Simulation summary

Compound	Space group	Method	Result
monoclinic SrSbO3	P21/c	hybrid DFT (HSE06)	conventional cell volume (Z = 4) 285.0 Å³
r-boron monosulfide	-	optB86b-vdW	unit cell volume (hexagonal axes) 164.3 Å³; number of formula units Z 6
hexagonal NbCuAg	P63/mmc	hybrid DFT (HSE06)	unit cell volume (6 atoms) 92.11 Å³; volume per atom 15.35 Å³
SrGaAlS4	P4/nbm	vdW-DF3-opt1	volume of the unit cell (14 atoms) 320.9 Å³
tetragonal Cu8Ga	I4/mmm	DFT (r2SCAN)	unit cell volume (Z = 2) 211.5 Å³; volume per atom 11.75 Å³
monoclinic K3CePa2Te6	C2/m	r2SCAN+rVV10	conventional cell volume (24 atoms) 874.3 Å³
Y2OBr2	R-3m	vdW-DF3-opt2	unit-cell volume (hexagonal axes, Z = 3) 328.2 Å³
natrotantite (Na2Ta4O11)	-	r2SCANh	cell volume (hexagonal axes, Z = 6) 1217 Å³; volume per atom 11.93 Å³